Simulation summary

Task: estimate the CHGNet 0.3.0 (machine-learned potential) result for cubic perovskite barium stannate.
Answer: volume of the unit cell 73.44 Å³, number of formula units Z 1 and volume per atom 14.69 Å³

Q: What does HSE06 give for Ba4ZrN4 [P-1]?
A: The volume of the unit cell is 404.3 Å³ and the number of formula units Z is 2.